Calculated properties

When AlGa2As3 in I-4m2, No. 119 is calculated with GGA-PBE, the unit-cell volume is 284.1 Å³, the number of formula units Z is 2 and the volume per atom is 23.67 Å³. When RuGa2O6 in P42/mnm, No. 136 is calculated with r²SCAN, the cell volume (Z = 2) is 183.2 Å³.